Calculations on V2As (Pmmn) (double counting: fixed, kelvin: 600) with PBEsol+DMFT at 600 K with a fixed double counting yield a magnetic ions' share of the states at the poorer edge of the gap by DMFT, taken as 0 if there is no gap or a wide band sets it of 0.0 % and an electronic heat capacity coefficient by DMFT of 13.8 mJ/(mol K²).
With a learned potential, harmonic, on a structure that the potential relaxed and DFT didn't, we obtain for BaSr2As2 (P-3m1) (element: Sr) a ratio of the lowest phonon gap's upper edge to its lower (1 if there is no gap) by a learned potential of 1, a zero-point energy by a learned potential of 20.2 meV per atom, a vibrational entropy at 298 K by a learned potential of 219.0 J/(mol K), a mean frequency of Sr's vibrations by a learned potential of 113 cm⁻¹ and a root-mean-square displacement of Sr along one axis at 298 K by a learned potential of 0.118 Å.
With r2SCAN, harmonic, we obtain for K2TaSbO6 (Imma) (element: Sb) a ratio of the lowest phonon gap's upper edge to its lower (1 if there is no gap) by r2SCAN of 1.09, a zero-point energy by r2SCAN of 62.8 meV per atom, a vibrational entropy at 298 K by r2SCAN of 214 J/(mol K), a mean frequency of Sb's vibrations by r2SCAN of 243 cm⁻¹, a mean force constant of Sb by r2SCAN of 559 N/m and a root-mean-square displacement of Sb along one axis at 0 K by r2SCAN of 0.0278 Å.
With PBEsol, we obtain for fergusonite LaNbO4 (C2/c) a lowest optical phonon at the zone centre (negative if imaginary) of 112.3 cm⁻¹, a mean linear thermal expansion coefficient at 300 K of 10.85 10⁻⁶/K, a mean Grüneisen parameter at 300 K of 1.710, a heat capacity at constant pressure at 300 K of 119.04 J/(mol K) and an entropy at 298.15 K of 124.26 J/(mol K). In the lab, LaNbO4 (C2/c) shows a linear thermal expansion coefficient of 14 10⁻⁶/K (298 to 777 K).
Calculations on CdZnS2 (P3m1) with PBEsol yield a lowest optical phonon at the zone centre (negative if imaginary) of 56.53 cm⁻¹, a mean linear thermal expansion coefficient at 300 K of 5.153 10⁻⁶/K, a thermal expansion coefficient across the c axis at 300 K of 6.285 10⁻⁶/K, a thermal expansion coefficient along the c axis at 300 K of 2.889 10⁻⁶/K, a mean Grüneisen parameter at 300 K of 0.597 and a heat capacity at constant pressure at 300 K of 91.76 J/(mol K).
Calculations on TbRu2CP (Cmcm) with PBEsol, quasi-harmonic to first order, at constant pressure, with the electrons' part, if any yield a heat capacity at constant pressure at 300 K by PBEsol of 107.0 J/(mol K).
With a learned potential, harmonic, on a structure that the potential relaxed and DFT didn't, we obtain for gamma-ZrH (element: H) a ratio of the lowest phonon gap's upper edge to its lower (1 if there is no gap) by a learned potential of 4.31, a zero-point energy by a learned potential of 132.1 meV per atom, a vibrational entropy at 298 K by a learned potential of 36.0 J/(mol K), a mean frequency of H's vibrations by a learned potential of 1269 cm⁻¹ and a root-mean-square displacement of H along one axis at 298 K by a learned potential of 0.132 Å.
With PBEsol, we obtain for rock-salt NaCl (Fm-3m) a mean linear thermal expansion coefficient at 300 K of 38.17 10⁻⁶/K, a mean Grüneisen parameter at 300 K of 1.653, a heat capacity at constant pressure at 300 K of 50.54 J/(mol K) and an entropy at 298.15 K of 71.92 J/(mol K). Experiment gives it a linear thermal expansion coefficient of 40.39 10⁻⁶/K (313 K), a Grüneisen parameter of 1.62 (adiabatic decompression), a heat capacity of 49.8 J/(mol K) (rock salt, 273 K) and a standard entropy of 72.1 J/(mol K) (halite, 298.15 K).
Calculations on La2Cu3Cd14 (R-3m) with a learned potential, quasi-harmonic to first order, at constant pressure, on a structure that the potential relaxed and DFT didn't yield a heat capacity at constant pressure at 300 K by a learned potential of 481 J/(mol K).
Calculations on CaMg2Bi2 (P-3m1) with PET-OMAD-S (machine-learned potential) yield a lowest optical phonon at the zone centre (negative if imaginary) of 57.94 cm⁻¹, a mean linear thermal expansion coefficient at 300 K of 18.39 10⁻⁶/K, a thermal expansion coefficient across the c axis at 300 K of 14.06 10⁻⁶/K, a thermal expansion coefficient along the c axis at 300 K of 27.06 10⁻⁶/K, a mean Grüneisen parameter at 300 K of 1.458 and a heat capacity at constant pressure at 300 K of 122.45 J/(mol K).
Calculations on LuAuSi (P-6m2) (element: Au) with PBEsol, harmonic yield a ratio of the lowest phonon gap's upper edge to its lower (1 if there is no gap) by PBEsol of 1.22, a zero-point energy by PBEsol of 29.4 meV per atom, a vibrational entropy at 298 K by PBEsol of 112.2 J/(mol K), a mean frequency of Au's vibrations by PBEsol of 96 cm⁻¹, a mean force constant of Au by PBEsol of 128 N/m and a root-mean-square displacement of Au along one axis at 0 K by PBEsol of 0.0321 Å.
With harmonic phonons (r2SCAN+U, with PBEsol+U's Born charges), we obtain for Na3CoF6 (P2_1/c) a vibrational entropy at 298 K by r2SCAN+U of 262 J/(mol K), a lowest phonon among the waves that double the cell (negative if imaginary) by r2SCAN+U of 43 cm⁻¹, a ratio of the lowest phonon gap's upper edge to its lower (1 if there is no gap) by r2SCAN+U of 1.05, a highest phonon at Γ without the LO shift by r2SCAN+U of 526 cm⁻¹, a most imaginary phonon (negative, or 0 if there is none) by r2SCAN+U of 0 cm⁻¹ and a lowest optical phonon at Γ (negative if imaginary) by r2SCAN+U of 69 cm⁻¹.
With PET-OMAD-S (machine-learned potential), we obtain for Cd2SSe (P3m1) a lowest optical phonon at the zone centre (negative if imaginary) of 36.45 cm⁻¹, a mean linear thermal expansion coefficient at 300 K of 4.573 10⁻⁶/K, a thermal expansion coefficient across the c axis at 300 K of 4.844 10⁻⁶/K, a thermal expansion coefficient along the c axis at 300 K of 4.029 10⁻⁶/K, a mean Grüneisen parameter at 300 K of 0.507 and a heat capacity at constant pressure at 300 K of 94.80 J/(mol K).
With PBEsol, we obtain for MgHg2Te3 (P3m1) a lowest optical phonon at the zone centre (negative if imaginary) of 19.03 cm⁻¹, a mean linear thermal expansion coefficient at 300 K of 4.186 10⁻⁶/K, a mean Grüneisen parameter at 300 K of 0.423, a heat capacity at constant pressure at 300 K of 145.26 J/(mol K) and an entropy at 298.15 K of 291.60 J/(mol K).
Calculations on SnSi3C4 (P-43m) with PET-OMAD-S (machine-learned potential) yield a mean linear thermal expansion coefficient at 300 K of 2.554 10⁻⁶/K, a mean Grüneisen parameter at 300 K of 0.680, a heat capacity at constant pressure at 300 K of 120.80 J/(mol K) and an entropy at 298.15 K of 91.68 J/(mol K).
With PBEsol, we obtain for Mg4H3F5 (Imm2) a mean electronic relative permittivity of 2.459, a mean linear thermal expansion coefficient at 300 K of 9.445 10⁻⁶/K, a mean Grüneisen parameter at 300 K of 0.800, a heat capacity at constant pressure at 300 K of 205.0 J/(mol K), an entropy at 298.15 K of 192.1 J/(mol K) and a long-wavelength refractive index (mean over directions) of 1.568.